compound & space group & theory & result \\
\hline
MgTaB4 & P6/mmm & DFT (r2SCAN) & net moment per formula unit 0.00 μB \\
orthorhombic ReTcP & Pnma & DFT (r2SCAN) & total magnetic moment per formula unit 0.00 μB \\